r²SCAN run on Yb3AuIn3Ge2 (space group P-62m) finished: elastic constant (C11) = 110 GPa, elastic constant (C12) = 47.5 GPa, elastic constant (C13) = 38.1 GPa, elastic constant (C33) = 128 GPa, elastic constant (C44) = 47.4 GPa
r²SCAN run on ZrAgAu6 (space group No. 12) finished: elastic constant (C11) = 197 GPa, elastic constant (C12) = 137 GPa, elastic constant (C13) = 106 GPa, elastic constant (C22) = 175 GPa, elastic constant (C23) = 124 GPa, elastic constant (C33) = 206 GPa
r2SCAN+rVV10 run on ordered Hg0.5Zn0.5Te (space group No. 122) finished: elastic constant (C11) = 63.1 GPa, elastic constant (C12) = 40.2 GPa, elastic constant (C13) = 40.1 GPa, elastic constant (C33) = 61.7 GPa, elastic constant (C44) = 26.1 GPa, elastic constant (C66) = 26.5 GPa
r²SCAN run on K3VO2(SO4)2 (space group No. 4) finished: elastic constant (C44) = 11.5 GPa, elastic constant (C55) = 10.4 GPa, elastic constant (C66) = 12.1 GPa, elastic constant (C15) = -3.1 GPa, elastic constant (C25) = 2.5 GPa, elastic constant (C35) = -5.0 GPa
r²SCAN run on LiHgNpO5 (space group No. 15) finished: elastic constant (C46) = -0.2 GPa
r²SCAN run on Ti3NiC (space group No. 63) finished: elastic constant (C44) = 79.6 GPa, elastic constant (C55) = 93.5 GPa, elastic constant (C66) = 89.6 GPa
r²SCAN run on Bi4Ti3O12 (space group Cc) finished: elastic constant (C44) = 36.4 GPa, elastic constant (C55) = 60.3 GPa, elastic constant (C66) = 49.3 GPa, elastic constant (C15) = 7.0 GPa, elastic constant (C25) = 6.6 GPa, elastic constant (C35) = 7.1 GPa
r2SCAN+rVV10 run on Ba6Sn7S20 (space group No. 15) finished: elastic constant (C11) = 71.9 GPa, elastic constant (C12) = 25.2 GPa, elastic constant (C13) = 26.4 GPa, elastic constant (C22) = 54.6 GPa, elastic constant (C23) = 22.9 GPa, elastic constant (C33) = 52.1 GPa
r2SCAN+U run on CrV(PO4)2F2 (space group No. 2) finished: elastic constant (C45) = 28.0 GPa, elastic constant (C46) = -9.7 GPa, elastic constant (C56) = -2.3 GPa
r²SCAN run on GaVO4 (space group Pnc2) finished: elastic constant (C11) = 384 GPa, elastic constant (C12) = 153 GPa, elastic constant (C13) = 134 GPa, elastic constant (C22) = 311 GPa, elastic constant (C23) = 136 GPa, elastic constant (C33) = 275 GPa
r²SCAN run on tetragonal barium tungsten oxide finished: elastic constant (C11) = 98.9 GPa, elastic constant (C12) = 57.3 GPa, elastic constant (C13) = 44.3 GPa, elastic constant (C33) = 85.6 GPa, elastic constant (C44) = 28.4 GPa, elastic constant (C66) = 35.9 GPa
r2SCAN+rVV10 run on monoclinic indium(II) selenide finished: elastic constant (C11) = 119 GPa, elastic constant (C12) = 29.6 GPa, elastic constant (C13) = 30.7 GPa, elastic constant (C22) = 78.9 GPa, elastic constant (C23) = 16.5 GPa, elastic constant (C33) = 23.4 GPa
r²SCAN run on titanite-type CaSi2O5 (space group No. 15) finished: elastic constant (C46) = 29.7 GPa
r²SCAN run on Ca2MgIn8 (space group No. 123) finished: elastic constant (C11) = 64.5 GPa, elastic constant (C12) = 18.5 GPa, elastic constant (C13) = 36.3 GPa, elastic constant (C33) = 55.7 GPa, elastic constant (C44) = 24.8 GPa, elastic constant (C66) = 10.9 GPa
r²SCAN run on TiRu7O16 (space group Immm) finished: elastic constant (C44) = 120 GPa, elastic constant (C55) = 123 GPa, elastic constant (C66) = 36.2 GPa
r²SCAN run on RbIO2F2 (space group Pca21) finished: elastic constant (C11) = 34.9 GPa, elastic constant (C12) = 17.4 GPa, elastic constant (C13) = 9.3 GPa, elastic constant (C22) = 31.1 GPa, elastic constant (C23) = 21.0 GPa, elastic constant (C33) = 34.8 GPa
r²SCAN run on Sc6BiAs2S3 (space group C2/m) finished: elastic constant (C44) = 80.4 GPa, elastic constant (C55) = 49.8 GPa, elastic constant (C66) = 49.0 GPa, elastic constant (C15) = 12.8 GPa, elastic constant (C25) = -9.1 GPa, elastic constant (C35) = -7.7 GPa
r2SCAN+rVV10 run on C20H12N2O2 (space group No. 2) finished: elastic constant (C11) = 17.3 GPa, elastic constant (C12) = 11.5 GPa, elastic constant (C13) = 9.5 GPa, elastic constant (C22) = 54.6 GPa, elastic constant (C23) = 2.0 GPa, elastic constant (C33) = 30.8 GPa
r2SCAN+rVV10 run on Y6SnSb2Te3 (space group C2/m) finished: elastic constant (C11) = 147 GPa, elastic constant (C12) = 20.0 GPa, elastic constant (C13) = 23.7 GPa, elastic constant (C22) = 114 GPa, elastic constant (C23) = 59.6 GPa, elastic constant (C33) = 108 GPa
r²SCAN run on CsLiFeS2 (space group No. 67) finished: elastic constant (C11) = 66.0 GPa, elastic constant (C12) = 20.1 GPa, elastic constant (C13) = 16.0 GPa, elastic constant (C22) = 49.2 GPa, elastic constant (C23) = 15.5 GPa, elastic constant (C33) = 62.4 GPa
r2SCAN+rVV10 run on Sr2In2Bi2Sb (space group No. 12) finished: elastic constant (C44) = 20.6 GPa, elastic constant (C55) = 19.4 GPa, elastic constant (C66) = 4.9 GPa, elastic constant (C15) = 14.8 GPa, elastic constant (C25) = -5.6 GPa, elastic constant (C35) = -5.6 GPa
r²SCAN run on ordered FeTe1.5S0.5 (space group No. 6) finished: elastic constant (C11) = 85.3 GPa, elastic constant (C12) = 35.5 GPa, elastic constant (C13) = 25.2 GPa, elastic constant (C22) = 74.2 GPa, elastic constant (C23) = 26.6 GPa, elastic constant (C33) = 77.0 GPa
r²SCAN run on BaZnTe2O7 (space group No. 40) finished: elastic constant (C11) = 232 GPa, elastic constant (C12) = 53.6 GPa, elastic constant (C13) = 59.7 GPa, elastic constant (C22) = 100 GPa, elastic constant (C23) = 32.6 GPa, elastic constant (C33) = 245 GPa
r2SCAN+rVV10 run on Li2Ba2ThS5 (space group No. 12) finished: elastic constant (C46) = 5.6 GPa
r²SCAN run on Sr2PtGe (space group No. 11) finished: elastic constant (C44) = 8.3 GPa, elastic constant (C55) = 21.6 GPa, elastic constant (C66) = 14.2 GPa, elastic constant (C15) = 0.4 GPa, elastic constant (C25) = -8.3 GPa, elastic constant (C35) = -4.0 GPa
r2SCAN+rVV10 run on C4H3BF2LiNO4 (space group No. 62) finished: elastic constant (C11) = 29.5 GPa, elastic constant (C12) = 12.9 GPa, elastic constant (C13) = 11.1 GPa, elastic constant (C22) = 34.0 GPa, elastic constant (C23) = 10.1 GPa, elastic constant (C33) = 22.2 GPa
r²SCAN run on Bi4ZnO9 (space group No. 13) finished: elastic constant (C11) = 132 GPa, elastic constant (C12) = 63.6 GPa, elastic constant (C13) = 68.1 GPa, elastic constant (C22) = 142 GPa, elastic constant (C23) = 66.9 GPa, elastic constant (C33) = 142 GPa
r²SCAN run on La2RhAgZn4 (space group No. 38) (remark: elastically unstable) finished: elastic constant (C44) = -5.4 GPa, elastic constant (C55) = 23.8 GPa, elastic constant (C66) = 47.4 GPa
r²SCAN run on MgIrAgIn (space group No. 216) finished: elastic constant (C11) = 140 GPa, elastic constant (C12) = 122 GPa, elastic constant (C44) = 75.1 GPa
r²SCAN run on La2YAl2 (space group No. 71) finished: elastic constant (C44) = 10.3 GPa, elastic constant (C55) = 36.9 GPa, elastic constant (C66) = 38.4 GPa
r²SCAN run on Ba2IrZn2 (space group No. 12) finished: elastic constant (C46) = 0.5 GPa
r²SCAN run on Y7Al2Te2 (space group No. 44) finished: elastic constant (C44) = 27.9 GPa, elastic constant (C55) = 44.5 GPa, elastic constant (C66) = 47.9 GPa